When Hf<sub>4</sub>PtAg intermetallic [P4/mmm, tetragonal] is calculated with LDA, the conventional cell volume (Z = 1) is 113.2 Å³ and the volume per atom is 18.86 Å³.